DFT results

r²SCAN with HSE06 band edges run on Ca3Al2Si3O12 (space group Ia-3d, No. 230) (remark: only lower bounds) finished: p-type pinning level above the valence band edge = 0.92 eV, n-type doping limit below the CBM = 1.39 eV
r²SCAN+rVV10 with HSE06 band edges run on Pb2Ti3O8 (space group C2/m) finished: p-type pinning level above the valence band edge = 0.45 eV, n-type doping limit below the CBM = 0.55 eV
r²SCAN with HSE06 band edges run on InSbO4 (space group P21/c, No. 14) finished: p-type pinning level above the valence band edge = 1.74 eV, n-type doping limit below the CBM = -1.24 eV